Ti2Zr2N in P4/mmm, #123 | PET-MAD-S 1.6 (machine-learned potential) | unit cell volume 82.01 Å³ | number of formula units Z 1
SnGe3Si2P8 in Pm, #6 | MACE-MPA-0 (machine-learned potential) | unit cell volume 307.8 Å³ | number of atoms in the cell 14
Cs2SnZn2Te4 in C2/m, #12 | r2SCAN meta-GGA | unit cell volume 656.0 Å³ | number of atoms in the cell 18
Nd3Tl in Pm-3m | SevenNet-l3i5 (machine-learned potential) | unit cell volume 125.1 Å³ | number of atoms in the cell 4
anti-rutile dititanium nitride | GFN1-xTB (tight binding) | unit cell volume (6 atoms) 73.93 Å³
Ge2C in P3m1, #156 | DFT-LDA | unit cell volume 171.3 Å³ | number of atoms in the cell 12
chromium phosphide in P63/mmc, #194 | HSEsol | unit cell volume (Z = 2) 46.04 Å³
Ta2AsP in P-6m2, #187 | PET-MAD-S 1.6 (machine-learned potential) | unit cell volume 66.07 Å³ | number of formula units Z 1
molybdenum tribromide in R-3c, #167 | DFT (PBEsol) (remark: not the ground state) | unit cell volume (hexagonal axes) 616.6 Å³ | number of atoms in the cell 24
Zr2SiGeTe8 in Pmmm, #47 | DFT (PBEsol) | unit cell volume 363.1 Å³ | number of formula units Z 1
CuAl3 in R-3m, #166 | MACE-MPA-0 (machine-learned potential) | unit cell volume (hexagonal axes, 24 atoms) 362.7 Å³ | volume per atom 15.11 Å³
LiIn3Mn4Sn4 in I4mm, #107 | MACE-MPA-0 (machine-learned potential) | unit cell volume (Z = 2) 507.6 Å³